Computed values

At the DFT (PBE) level, Zr2TiIn (P4/mmm) shows a unit-cell volume of 83.96 Å³ and a number of formula units Z of 1.
At the DFT (PBEsol) level, CuZnAs (P-3m1) shows a unit cell volume (Z = 2) of 100.3 Å³.
At the DFT (LDA) level, TaRh2Ni (P4/mmm) shows a volume of the unit cell of 53.09 Å³, a number of formula units Z of 1 and a volume per atom of 13.27 Å³.
According to PET-MAD-S 1.6 (machine-learned potential), NbAuIn (P6_3/mmc) has a cell volume V of 112.6 Å³ and a number of formula units Z of 2.
According to rigid-ion Morse (force field), SrCaSn2O6 (Fm-3m) has a cell volume of 528.3 Å³ and a number of formula units Z of 4.
According to DFT (r2SCAN), Mn2SbTe (P-6m2) has a cell volume V (4 atoms) of 93.60 Å³ and a volume per atom of 23.40 Å³.
At the r2SCAN+rVV10 level, KGaTe2 (I-42d) shows a volume of the conventional unit cell (16 atoms) of 561.9 Å³.
According to DFT (r2SCAN), HfCu2P2 (P-3m1) has a volume of the conventional unit cell of 75.95 Å³ and a number of atoms in the cell of 5.
According to BEEF-vdW, Cs2MgSn (Cmcm) has a unit cell volume (Z = 4) of 812.0 Å³.
According to DFT (r2SCAN), Sc2Co2CuZn5 (P4/mbm) has a volume of the conventional unit cell (20 atoms) of 293.4 Å³ and a volume per atom of 14.67 Å³.
At the PET-MAD-S 1.6 (machine-learned potential) level, YAlSc4In2N8 (C2/m) shows a unit-cell volume (32 atoms) of 375.7 Å³ and a volume per atom of 11.74 Å³.
At the DFT (r2SCAN) level, CuZnGa2 (Cmcm) shows a unit-cell volume (Z = 4) of 244.8 Å³.
At the DFT (PBEsol) level, Ag3Au (P4/mmm) shows a volume of the unit cell (Z = 1) of 66.75 Å³ and a volume per atom of 16.69 Å³.
At the DFT (r2SCAN) level, CeNi5Ge3 (Cmcm) shows a unit-cell volume (36 atoms) of 527.8 Å³.
At the DFT (LDA) level, InAl3N3As (Pm) shows a unit cell volume of 110.2 Å³ and a number of atoms in the cell of 8.
At the DFT (PBEsol) level, Mg2Ge2Sb3As (C2) shows a volume of the unit cell of 470.1 Å³ and a number of atoms in the cell of 16.